[EAM (force field)] CoAg3Ti3Al in C222, orthorhombic: cell volume V (Z = 2) = 267.8 Å³
[HSE] AgCu2SbTe4 in I-42m, tetragonal: cell volume V (16 atoms) = 476.7 Å³
[r²SCAN] CdHgZn3Se5 in R3m, rhombohedral: cell volume V (hexagonal axes) = 755.9 Å³, number of formula units Z = 3
[r2SCAN+rVV10] LuRh in Pm-3m, cubic: cell volume V (2 atoms) = 36.52 Å³
[r2SCAN+U] KPb2FeO6 in Pm, monoclinic: cell volume V (20 atoms) = 356.0 Å³
[r2SCAN+rVV10] ScInS2Cl2 in Pmm2, orthorhombic: cell volume V = 140.9 Å³, number of atoms in the cell = 6
[MACE-MPA-0 (machine-learned potential)] In2AlGaO6 in Cm, monoclinic: cell volume V = 250.5 Å³, number of formula units Z = 2
[r²SCAN] BaSrCu4O4 in I-4m2, tetragonal: cell volume V = 311.6 Å³, number of formula units Z = 2
[HSE] BaHo2NiO5 in Immm, orthorhombic: cell volume V = 241.7 Å³, number of formula units Z = 2
[r²SCAN] FeCoNiSi in F-43m, cubic: cell volume V (Z = 4) = 176.6 Å³
[GGA-PBEsol] wolfram in P63/mmc, hexagonal: cell volume V = 32.12 Å³, number of atoms in the cell = 2
[LDA] copper(II) oxysulfate in C2/m, monoclinic: cell volume V (32 atoms) = 361.6 Å³
[rev-vdW-DF2] Nb3MoS2Se6 in P3m1, trigonal: cell volume V (12 atoms) = 251.6 Å³
[r2SCAN+rVV10] Hg2CdS3 in Cc: cell volume V (Z = 4) = 609.8 Å³, volume per atom = 25.41 Å³
[HSEsol] Sc2FePd in P4/mmm, tetragonal: cell volume V (Z = 1) = 63.39 Å³, volume per atom = 15.85 Å³
[r2SCAN+D3(BJ)] In2Te2S3 in C2/m, monoclinic: cell volume V = 395.7 Å³, number of atoms in the cell = 14
[r²SCAN] CaAl4 in I4/mmm: cell volume V (10 atoms) = 210.0 Å³, volume per atom = 21.00 Å³
[r2SCAN+rVV10] TlLaTe2 in Fm-3m, cubic: cell volume V (Z = 4) = 504.2 Å³
[MACE-MPA-0 (machine-learned potential)] K2ZrWCl6 in P-3m1, trigonal (remark: doubtful: it relaxed to a cell whose proportions differ from the given one's by over 8%): cell volume V = 252.2 Å³, number of atoms in the cell = 10
[GGA-PBE] cubic perovskite YAlO3 in Pm-3m: cell volume V = 51.18 Å³, number of formula units Z = 1
[PET-OMAD-S (machine-learned potential)] calcite CaCO3 in R-3c: cell volume V (hexagonal axes, Z = 6) = 364.4 Å³
[r2SCAN+rVV10] caesium sulphide in P-3m1, trigonal: cell volume V (3 atoms) = 131.9 Å³, volume per atom = 43.97 Å³
[r2SCAN-L] BaCaS2 in R-3m: cell volume V (hexagonal axes) = 329.0 Å³, number of formula units Z = 3
[r2SCAN+rVV10] BaLaH2OCl in P4/nmm, tetragonal: cell volume V = 230.6 Å³, number of atoms in the cell = 12
[r2SCAN+rVV10] InAlNbTe5 in P21, monoclinic: cell volume V = 2124 Å³, number of formula units Z = 8, volume per atom = 33.19 Å³
[LDA] In4NAs2Bi in R3m, rhombohedral: cell volume V (hexagonal axes) = 628.5 Å³, number of atoms in the cell = 24
[r2SCAN+U] K2Mn2(SO4)3 in P213: cell volume V (76 atoms) = 1044 Å³
[BEEF-vdW] Ta2Ru in I4/mmm, tetragonal: cell volume V (Z = 2) = 100.9 Å³
[SevenNet-l3i5 (machine-learned potential)] In2NSb in P3m1, trigonal: cell volume V = 94.16 Å³, number of formula units Z = 1
[PBE+D3(BJ)] NaSbTe2 in R-3m, rhombohedral: cell volume V (hexagonal axes, Z = 3) = 370.4 Å³
[BEEF-vdW] Ca2SrZr2O7 in I4/mmm: cell volume V (24 atoms) = 354.4 Å³
[GGA-PBEsol] CsLiHgTe2 in I-4m2: cell volume V = 325.4 Å³, number of atoms in the cell = 10